Compound  Space group  System  Theory  Remark  Result
Al3ZnY4  Imm2  -  r2SCAN  -  magnetic moment 0.1 μB per atom
Mo4Y2O15  P2_1/c  Mo antisite on the Y site  r2SCAN with HSE06 band edges  further charges may be stable  number of unpaired spins in charge state +3 0.00; number of unpaired spins in charge state +2 1; number of unpaired spins in charge state +1 2; number of unpaired spins in charge state 0 3; number of unpaired spins in charge state -1 2